[r2SCAN+rVV10 with HSE06 band edges] BaPdS2 in Cmcm, interstitial H (remark: further charges may be stable): E_ZPL (hole capture, initial charge 0) = 1.00 eV, E_rel (h⁺ capture at q = 0) = 0.36 eV, PL peak position for radiative hole capture by the 0 charge state = 0.64 eV, 300 K emission peak width (FWHM) for capture of a VBM hole by the 0 charge state = 0.33 eV
[r²SCAN] Hf2NiRuSb2 in I-42d, at 300 K: lattice contribution to the thermal conductivity along a within one grain of size 100 nm = 6.7 W m⁻¹ K⁻¹, intragranular κ_lat along the b axis (grain size 100 nm) = 6.7 W m⁻¹ K⁻¹, lattice thermal conductivity κL of an individual 100 nm crystallite along the c axis = 5.9 W m⁻¹ K⁻¹
[HSE06] GaIrRuZr in F4̄3m, No. 216: ε∞ = 31.4, index of refraction (n) = 5.60, birefringence magnitude = 0.000, below-gap reflectance = 0.486, clamped-ion polarisability = 13.5 Å³ per formula unit
[r²SCAN] InSe in I4/mmm, No. 139: N(EF) = 0.040 per eV per atom
[r²SCAN] Mg2CrH6 in Fm-3m: mean Bader charge on magnesium atoms = 1.68 e, mean Bader charge on chromium atoms = 0.73 e, mean Bader charge on hydrogen atoms = -0.68 e
[r2SCAN+U] NiAsO4 in I41md, at 300 K: percentage ratio of third-order to harmonic forces under classical thermal sampling = 12, percentage contribution of four-phonon processes to the scattering of heat-carrying phonons = 6, percent of lattice heat conduction due to interband phonon tunneling = 3
[r²SCAN] LiK₂Sb in Cmcm, No. 63, Co_Li, 1 in every 8 substituted: ΔE_sub = 1.6 eV
[r²SCAN] Zn₃Ba₂As₂O₂ in I4/mmm, No. 139: valence-band Fröhlich constant = 1.18, stabilisation energy of the hole polaron = 36 meV, polaronic hole mass = 0.53 m_0, mean longitudinal optical phonon energy = 31 meV
[r2SCAN with HSE06 band edges] Ti₃PbO₇ in P2₁/m, No. 11, Mn_Ti, crystallographic site 2e at (0.55, 0.25, 0.9), synthesis conditions most favoring the defect: defect formation energy at the valence band maximum (q = 0) = 0.11 eV, defect formation energy at the valence band maximum (q = -1) = 1.93 eV, defect formation energy at the valence band maximum (q = -2) = 4.42 eV
[r2SCAN+rVV10] cubic GaP (100)/tetragonal SmSF (001): work of separation per unit area = 1.05 J/m², shortest interatomic distance across the interface = 2.57 angstrom, potential step due to the interface dipole = 0.05 eV
[r²SCAN] ZnRh₂CoSc₄ in R3̄m, No. 166: mean Bader charge on scandium atoms = 1.51 e, mean Bader charge on cobalt atoms = -1.15 e, mean Bader charge on rhodium atoms = -2.01 e, mean Bader charge on zinc atoms = -0.88 e
[r2SCAN + spin-orbit coupling] SnRu₄Zr₃ in R3̄m, No. 166: valence-band spin splitting = 0.00 meV, valence-band spin-splitting coefficient α = 0.00 eV Å, conduction band spin-splitting energy = 0.00 meV, conduction-band spin-splitting coefficient α = 0.00 eV Å
[r²SCAN] AgTi₂HfN in P4/mmm, No. 123: avg. Im ε_inter for λ from 800 to 2500 nm = 26
[rSCAN] TaAgCl₆ in R3̄, No. 148, (0001) biaxial strain, ε = -0.75%: computed electronic band gap = 2.2 eV
[r2SCAN+rVV10] CaAgScCl6 in P-31c: average QTAIM atomic volume of Ag = 19.8 Å^3, average QTAIM atomic volume of Ca = 13.0 Å^3, average QTAIM atomic volume of Sc = 9.6 Å^3, average QTAIM atomic volume of Cl = 30.1 Å^3
[r2SCAN + spin-orbit coupling] SnMgAsP in Cc, No. 9: intrinsic S at T = 900 K (DOS scattering model) = -751 μV K⁻¹
[r2SCAN with HSE06 band edges] GaMg₂CuS₄ in I4̄2m, No. 121, N_S (remark: further charges may be stable): number of unpaired spins in charge state 0 = 1, number of unpaired spins in charge state -1 = 0.00
[r2SCAN+rVV10] AlCuCOCl₄ in P1̄, No. 2, (010) surface, half a plane of Cl termination above O: surface energy = 0.1 J/m²
[r2SCAN+rVV10] NaH₂SI in Pmma, No. 51: monolayer thickness t (top to bottom atomic plane) = 6.19 angstrom, stacking period per layer in the parent crystal = 6.62 angstrom, min. interlayer contact length = 2.76 angstrom
[r²SCAN] Zn2Te3O8 in C2/c: elastic tensor component C44 = 17.8 GPa, elastic tensor component C55 = 35.2 GPa, elastic tensor component C66 = 13.2 GPa, elastic tensor component C15 = 3.2 GPa, elastic tensor component C25 = 9.2 GPa, elastic tensor component C35 = 4.4 GPa
[r2SCAN+rVV10] In₃BrCl₅ in Cmmm, No. 65: computed electronic band gap = 1.4 eV
[r²SCAN] Be₂CON₂ in Pmc2₁, No. 26: computed electronic band gap = 0.8 eV
[r2SCAN with HSE06 band edges] YIn3S6 in P21/m, Fe on In's site, site 2e at 0.98 0.25 0.7 (remark: further charges may be stable): number of unpaired spins in charge state 0 = 5
[r2SCAN+U] PuKCs₂O₅ in Immm, No. 71: E_hull = 22 meV/atom, ρ_calc = 5.58 g/cm^3
[r²SCAN] 2H-Ge: % change in a per 1% change in cell volume = 0.34, linear strain along c (%) per 1% increase in volume = 0.32
[r²SCAN] AlGaPt₄La₂ in P3̄m1, No. 164: elastic tensor component C11 = 189 GPa, elastic tensor component C12 = 102 GPa, elastic tensor component C13 = 76.8 GPa, elastic tensor component C33 = 129 GPa, elastic tensor component C44 = 31.0 GPa, elastic tensor component C14 = 1.6 GPa
[SevenNet-l3i5 (machine-learned potential)] Al₂CuPt in I4̄m2, No. 119: lowest zone-center optical phonon frequency (negative if imaginary) = 82.50 1/cm
[r²SCAN] La5Co2Zn2 in Cmce: average QTAIM atomic volume of La = 25.9 Å^3, average QTAIM atomic volume of Co = 21.7 Å^3, average QTAIM atomic volume of Zn = 30.7 Å^3
[HSE06 + spin-orbit coupling] CdZnS2 in I-42d, holes: highest power factor normalised by the relaxation time at 300 K = 15 ×10¹⁰ W/(m K² s), highest power factor normalised by the relaxation time at 600 K = 46 ×10¹⁰ W/(m K² s), highest power factor normalised by the relaxation time at 900 K = 79 ×10¹⁰ W/(m K² s)
[HSE06] UC₁₀O₂N₂H₁₀Cl₄ in P1̄, No. 2: computed electronic band gap = 3.5 eV
[r²SCAN] Ruddlesden-Popper FeSr₂O₄, (001) surface, O termination above Sr: scalar surface stress ½ Tr f (positive if tensile) = 1.3 N/m
[r2SCAN+rVV10] UNa₅Te₅ in C2/m, No. 12: E(VB) − E(VB−1) in the spin channel of the valence-band maximum = 0.00 eV